First-principles data

HfFe4Ge2 (P42/mnm) by r2SCAN => spin polarization ratio at the Fermi level -20 %